formula; symmetry; functional; result
ordered CdTe0.25Se0.75; #215; r2SCAN+rVV10; "elastic constant (C11) 61.3 GPa; elastic constant (C12) 45.5 GPa; elastic constant (C44) 20.6 GPa"
Ba2HfSe4; #11; r2SCAN+rVV10; "elastic constant (C44) 13.0 GPa; elastic constant (C55) 21.6 GPa; elastic constant (C66) 4.6 GPa; elastic constant (C15) -12.2 GPa; elastic constant (C25) -1.3 GPa; elastic constant (C35) 6.6 GPa"
AsP3; Cm; r2SCAN+rVV10; elastic constant (C46) -4.4 GPa
Ca4SbAsO; #107; r²SCAN; "elastic constant (C11) 117 GPa; elastic constant (C12) 28.0 GPa; elastic constant (C13) 27.5 GPa; elastic constant (C33) 88.6 GPa; elastic constant (C44) 36.3 GPa; elastic constant (C66) 43.9 GPa"
Y2Rh5ZnGe2; #127; r²SCAN; "elastic constant (C11) 196 GPa; elastic constant (C12) 148 GPa; elastic constant (C13) 113 GPa; elastic constant (C33) 246 GPa; elastic constant (C44) 64.4 GPa; elastic constant (C66) 77.1 GPa"
ScRuSn; #139; r²SCAN; "elastic constant (C11) 187 GPa; elastic constant (C12) 60.8 GPa; elastic constant (C13) 43.8 GPa; elastic constant (C33) 170 GPa; elastic constant (C44) 21.1 GPa; elastic constant (C66) 90.9 GPa"
Sc4PtAg2In; #166; r²SCAN; "elastic constant (C11) 148 GPa; elastic constant (C12) 81.0 GPa; elastic constant (C13) 57.3 GPa; elastic constant (C33) 179 GPa; elastic constant (C44) 32.4 GPa; elastic constant (C14) -10.1 GPa"
Ba5SrAu4; C2/m; r²SCAN; "elastic constant (C44) 11.8 GPa; elastic constant (C55) 7.6 GPa; elastic constant (C66) 8.3 GPa; elastic constant (C15) 2.5 GPa; elastic constant (C25) -1.6 GPa; elastic constant (C35) -0.9 GPa"
Sc8P4S3; #12; r²SCAN; "elastic constant (C44) 54.0 GPa; elastic constant (C55) 53.5 GPa; elastic constant (C66) 51.6 GPa; elastic constant (C15) 0.7 GPa; elastic constant (C25) 1.2 GPa; elastic constant (C35) 0.7 GPa"
C14H18N4O4S2; #2; r2SCAN+rVV10; "elastic constant (C24) 4.8 GPa; elastic constant (C25) -4.3 GPa; elastic constant (C26) 1.1 GPa; elastic constant (C34) 1.7 GPa; elastic constant (C35) 0.9 GPa; elastic constant (C36) -2.4 GPa"
Fe2Pd8Bi; #12; r²SCAN; "elastic constant (C11) 220 GPa; elastic constant (C12) 141 GPa; elastic constant (C13) 112 GPa; elastic constant (C22) 199 GPa; elastic constant (C23) 132 GPa; elastic constant (C33) 216 GPa"
C9H12INO3; #4; r2SCAN+rVV10; "elastic constant (C44) 8.2 GPa; elastic constant (C55) 9.2 GPa; elastic constant (C66) 8.7 GPa; elastic constant (C15) -1.0 GPa; elastic constant (C25) 3.1 GPa; elastic constant (C35) 1.8 GPa"